At the PBEsol+DMFT level, monoclinic PdRhZr4P2 in #6 shows an electronic specific heat coefficient of 13.024 mJ/(mol K²).
At the PBEsol+DMFT level, Heusler Co2TiGe ((110)-plane biaxial strain: -1%) shows an electronic specific heat coefficient of 24.256 mJ/(mol K²).